According to HSE06, TiWZn4 (P4/mmm) has a formation energy of 0.0 eV per atom.
At the LDA level, Mo4NiGaC2 (P-6m2) (remark: doubtful: it includes the strain energy of another functional's geometry) shows a formation energy of 0.0 eV per atom.
According to r2SCAN, PtHfO4 (P2/c) has a formation energy of -2.1 eV per atom.
At the MACE-MPA-0 (machine-learned potential) level, Ru7Rh2 (P-31m) shows a formation energy of 0.1 eV per atom.
According to r2SCAN+SOC, La6Zn4AlSn (I4/mmm) has a formation energy of -0.4 eV per atom.
At the r2SCAN+rVV10 level, CoCrTe4 (P2/m) shows a formation energy of -0.2 eV per atom.
At the MACE-MPA-0 (machine-learned potential) level, Cd2BiSbO6 (R-3) shows a formation energy of -1.4 eV per atom.
At the revPBE+D3 level, Heusler Pd2ZrAl (Fm-3m) shows a formation energy of -0.8 eV per atom.
At the r2SCAN level, TiTaWAl (P4mm) shows a formation energy of -0.2 eV per atom.
At the r2SCAN level, La5Al5Sn (P-6m2) shows a formation energy of -0.6 eV per atom.
According to r2SCAN+rVV10, LiCu6Ge (P-6m2) has a formation energy of 0.0 eV per atom.
According to PET-MAD-S 1.6 (machine-learned potential), TiNb3Pd8 (Immm) has a formation energy of -0.5 eV per atom.
At the r2SCAN level, Y3HfN4 (Cmmm) shows a formation energy of -2.0 eV per atom.
At the SevenNet-0 (machine-learned potential) level, Sc4NO3 (Pm-3m) shows a formation energy of -2.7 eV per atom.
At the r2SCAN level, CaPd3Pt2 (P6/mmm) shows a formation energy of -0.4 eV per atom.
According to r2SCAN, Sc4AuZnGa2 (R-3m) has a formation energy of -0.7 eV per atom.
At the r2SCAN+rVV10 level, Ba2Bi3TaO12 (P-31m) shows a formation energy of -2.0 eV per atom.
At the r2SCAN level, Ag3Cd2PO6 (C2/m) shows a formation energy of -1.1 eV per atom.
At the r2SCAN+rVV10 level, Ba4RhI2Cl (P2/m) shows a formation energy of -1.4 eV per atom.
At the r2SCAN level, Mg2Ir5GaSi2 (P4/mbm) shows a formation energy of -0.6 eV per atom.
According to HSE06, hexagonal FeGe (P6/mmm) has a formation energy of 0.0 eV per atom.
According to GAM, Fe3CoS4 (I-42m) (remark: doubtful: it includes the strain energy of another functional's geometry) has a formation energy of 0.0 eV per atom.
At the r2SCAN+rVV10 level, Tl6Cd2Br3Cl7 (Pm) shows a formation energy of -1.2 eV per atom.
At the MS-B86bl level, Sn6SiO8 (F-43m) shows a formation energy of -1.4 eV per atom.
According to r2SCAN, Nb3V8Sb (P3m1) has a formation energy of 0.0 eV per atom.
At the r2SCAN level, SnMo6Se8 Chevrel phase shows a formation energy of -0.6 eV per atom.
According to r2SCAN, CoRh6Pd (Fm-3m) has a formation energy of 0.1 eV per atom.
According to r2SCAN, TmRuGa3 (Pm-3m) has a formation energy of -0.6 eV per atom.
According to SevenNet-l3i5 (machine-learned potential), Cs2AgCl (P4/mmm) has a formation energy of -0.9 eV per atom.
According to HSE06, TaRhAu (I4mm) (remark: doubtful: it includes the strain energy of another functional's geometry) has a formation energy of -0.5 eV per atom.
According to r2SCAN+U, BaYGaO4 (Pnma) (no spin) has a formation energy of -3.1 eV per atom.
At the r2SCAN level, RhIn (P4/mmm) shows a formation energy of -0.5 eV per atom.